- HgCdTe2 (Pmc2_1): Stillinger-Weber (force field) volume of the unit cell (8 atoms) 270.7 Å³
- Al2S3 (R-3c): PET-OMat-S (machine-learned potential) volume of the unit cell (hexagonal axes) 526.1 Å³, number of atoms in the cell 30